First-principles data

Crystal, Symmetry, System, Functional, Remark, Result
Cu3NbSe2S2, Cmm2, "N on S's site, in the growth that favours it most", r²SCAN with HSE06 band edges, further charges may be stable, defect formation energy E^f for a mid-gap Fermi level 2.46 eV
CuNiCa, Imma, -, r2SCAN, -, modulus of elasticity in shear 36.8 GPa; Young's modulus E 96.9 GPa; lateral contraction ratio ν 0.32; ρ_calc 5.67 g cm⁻³; bulk modulus 87.7 GPa; elastic anisotropy (universal index) 0.28